DFT results

At the PBEsol level, MnFe2In [P4/mmm] shows a K_u of -2.197 MJ/m³, an orbital moment of the most magnetic element of 0.015 μB and a Poisson's ratio (Voigt–Reuss–Hill average) of 0.322. According to LDA, NiPd2Co [I4/mmm] has a K_u of 0.102 MJ/m³, an orbital moment of the most magnetic element of 0.108 μB, a Poisson's ratio (Voigt–Reuss–Hill average) of 0.309, a longitudinal sound velocity v_l (polycrystalline) of 5.762 km s⁻¹, an isotropic aggregate V_S of 3.028 km s⁻¹ and an elastic-constant Debye temperature T_D of 437.2 K.